Calculated properties

We ran r²SCAN shifted to the HSE06 gap on Pu3Na3TeS8 in R-3m, #166 and found that its computed energy difference ΔE (absorption onset minus band gap) is 0.21 eV, its direct absorption coefficient at 589 nm is 0.00 per μm and its limiting efficiency of a 0.5-micrometre-thick solar cell based on the direct absorption spectrum is 15.8 %.

When Zn2ZrGe2 in Cmcm, #63 is calculated with DFT-r2SCAN, the resistivity ρ at 300 K is 35.0 μΩ cm.

We ran DFT-r2SCAN on the (103) surface plane of ThCr2Si2-type Ir2CeSi2 (terminated by Ir over Si, pattern: 1 of 2 that end so) and found that its mean in-plane tensile surface stress is -1.2 N/m.

When ordered In0.5Ga0.5S0.25Se0.75 in Pm, #6 is calculated with PET-OMat-S+D3(BJ) (machine-learned potential) (remark: without LO-TO splitting), the highest Γ-point phonon frequency is 286 cm⁻¹.

When Au3PdPt2 in P-3m1, #164 is calculated with DFT-r2SCAN, the E_form is -0.03 eV atom⁻¹.

When the (11-22) surface plane of Pb3Zr5Se in P6_3/mcm, #193 (terminated by Pb over 2 Zr) is calculated with DFT-r2SCAN, the surface energy per unit area is 1.16 J/m^2.

We ran DFT-r2SCAN on Ga4InAg3Ca2 in P-4m2, #115 and found that its interband contribution to ε2 at 3 eV is 11 and its interband contribution to ε2 at 5 eV is 4.5.

We ran DFT-r2SCAN on InSeO4F in C2/m, #12 (remark: has imaginary modes; without LO-TO splitting) and found that its highest Γ-point phonon frequency is 945 cm⁻¹.